Computed values

At the r2SCAN+rVV10 shifted to the HSE06 gap level, C$_{8}$H$_{20}$Cl$_{4}$O$_{6}$Tc [Fdd2] shows a refractive index extrapolated to infinite wavelength of 1.70, a high-frequency dielectric constant of 2.88, a RI at 589 nm of 1.73, a birefringence in the long-wavelength limit of 0.069, an optical birefringence at 589 nm of 0.082 and an Abbe value of 24. As measured, BeTe (F-43m) has a refractive index of 2.65 (at 589 nm). As measured, BeTe (zinc blende, F-43m) has an electronic permittivity of 7 (298 K, infrared reflection). At the r2SCAN shifted to the HSE06 gap+SOC level, BeTe [P4$_{2}$/mnm] shows a refractive index extrapolated to infinite wavelength of 2.55, a high-frequency dielectric constant of 6.50, a RI at 589 nm of 2.70, a birefringence in the long-wavelength limit of 0.049, an optical birefringence at 589 nm of 0.071 and a direct optical absorption onset E$_{onset}$ at 1 μm⁻¹ of 3.70 eV. According to r2SCAN+rVV10 shifted to the HSE06 gap, RbPaSeS2 [P4/mmm] has a refractive index extrapolated to infinite wavelength of 2.68, a high-frequency dielectric constant of 7.19, a RI at 589 nm of 3.58, a birefringence in the long-wavelength limit of 0.117, an optical birefringence at 589 nm of 0.264 and a direct optical absorption onset E$_{onset}$ at 1 μm⁻¹ of 1.88 eV. At the r2SCAN+U shifted to the HSE06 gap level, Sr$_{2}$UVO$_{6}$ [P2$_{1}$/c] shows a refractive index extrapolated to infinite wavelength of 2.05, a high-frequency dielectric constant of 4.21, a RI at 589 nm of 2.11, a birefringence in the long-wavelength limit of 0.019, an optical birefringence at 589 nm of 0.018 and an Abbe value of 25.